Calculated properties

| Crystal | Symmetry | Theory | Remark | PtS–PdS mixing energy (P42/mmc endmembers as reference) [meV atom⁻¹] |
|---|---|---|---|---|
| Pd3PtS4 | Fmmm | HSE06 | doubtful: it includes the strain energy of another functional's geometry | -0.188 |